Compound & Symmetry & Theory & Result \\
\hline
Ta4TiSSe9 & R3m & rVV10 & unit-cell volume (hexagonal axes) 1016 Å³; number of formula units Z 3; volume per atom 22.57 Å³ \\
Fe4PtPdNi2 & Cmmm & DFT-LDA & unit-cell volume (Z = 2) 186.9 Å³ \\